DFT results

kutnahorite (CaMnC2O6)
functional: LDA+U
maximum atom-resolved spin moment: 4.664 μ_B

Heusler MnCo2Si, -2.4% (001) biaxial strain
functional: hybrid DFT (HSE06)
mean density of states in a window of roughly ±0.2 eV centred on EF: 0.192 states/eV per atom
spin polarization near the Fermi level: 77.00 %
maximum atom-resolved spin moment: 3.398 μ_B
experiment: unstrained MnCo2Si (L21, Fm-3m): ordered moment 3.6 μB (for Mn)

AgCoO2 in P63/mmc, C on O's site, site 4f at 1/3 2/3 0.16
functional: r²SCAN with HSE06 band edges
remark: further charges may be stable
unpaired-spin count for q = 0: 2
unpaired-spin count for q = -1: 1
unpaired-spin count for q = -2: 0.00

monoclinic Ge(TeO3)2 in No. 14, Te-site Cr, at the allowed chemical potentials that minimize its formation energy
functional: r²SCAN with HSE06 band edges
formation energy E_f of the defect with charge +2 for a Fermi level at the top of the valence band: -0.34 eV
formation energy E_f of the defect with charge +1 for a Fermi level at the top of the valence band: 0.84 eV
formation energy E_f of the defect with charge 0 for a Fermi level at the top of the valence band: 3.13 eV
formation energy E_f of the defect with charge -1 for a Fermi level at the top of the valence band: 5.89 eV
formation energy E_f of the defect with charge -2 for a Fermi level at the top of the valence band: 10.54 eV

orthorhombic ZrSiTe4 in No. 36, 600 K
functional: r²SCAN+rVV10
upper cut-off frequency enclosing 50% of the integrated spectral thermal conductivity κ(ω): 38 1/cm
upper cut-off frequency enclosing 90% of the integrated spectral thermal conductivity κ(ω): 77 1/cm

orthorhombic SBr3Cl in No. 31
functional: r²SCAN+rVV10 shifted to the HSE06 gap
optical absorption edge at 1 μm⁻¹ (direct transitions only): 3.25 eV
theoretical offset of the absorption onset above the band gap: 0.33 eV
optical absorption edge at 10 μm⁻¹ (direct transitions only): 3.40 eV
α_direct at λ = 589 nm: 0.00 per μm
theoretical maximum power conversion efficiency of a 0.5 μm thick solar cell from direct absorption: 2.2 %

hexagonal SnNbS2 in No. 194, (10-11) face, Sn-terminated, with S beneath
functional: DFT (r2SCAN)
work function φ: 4.28 eV

monoclinic In2Te3 in No. 9
functional: r²SCAN and r²SCAN+rVV10
ion-clamped dielectric constant: 8.87
ionic dielectric constant: 4.14
refractive index n: 2.98
Δn: 0.096
reflectivity below the band gap: 0.247
electronic polarizability volume: 31.2 Å³ per formula unit

Ba2UOsO8 in P-1
functional: DFT (r2SCAN)
electron effective mass along an axis tilted 3 degrees from [011]: 3.8 m_0
electron effective mass along an axis tilted 8 degrees from [01−1]: 5.8 m_0
mn* at 8° to the bc-plane normal: 12 m_0

orthorhombic K2Na4BiAs in No. 25
functional: hybrid DFT (HSE06)
formation enthalpy: -0.43 eV atom⁻¹

triclinic C10H16O10Zn in No. 2, holes
functional: r²SCAN with spin–orbit coupling
remark: The holes are so heavy that they may hop rather than move in bands, which the calculation assumes
maximum S²σ/τ at room temperature: 4.4 ×10¹⁰ W/(m K² s)
maximum S²σ/τ at 600 K: 5.2 ×10¹⁰ W/(m K² s)
maximum S²σ/τ at 900 K: 4.5 ×10¹⁰ W/(m K² s)

Ag (111)/1L PtSe2 junction
functional: r²SCAN+rVV10
ideal work of separation (unrelaxed): 0.886 J m-2
sheet-to-surface distance: 2.563 Å
contact work function: 4.413 eV

orthorhombic C13H12ClCuN9S in No. 36
functional: r²SCAN+rVV10
net magnetic moment μ: 0.03 μ_B/atom

AgPdV2S4 in P-3m1
functional: DFT (r2SCAN)
shear elastic modulus: 42.1 GPa
Young's modulus E: 108 GPa
Poisson ratio (ν): 0.28
density ρ: 5.54 g/cm³
bulk modulus: 66.7 GPa
elastic anisotropy index Aᵁ: 3.3

tetragonal Hf2NiIr3Si4 in No. 115
functional: DFT (r2SCAN)
ε2 at 3 eV excluding the intraband (Drude) term: 12
ε2 at 5 eV excluding the intraband (Drude) term: 9.1

La2O2S in P63/mmc, at 600 K
functional: DFT (r2SCAN)
lattice thermal conductivity κL in the a direction: 5.4 W/(m K)
κL along b: 5.4 W/(m K)
κL along c: 3.5 W/(m K)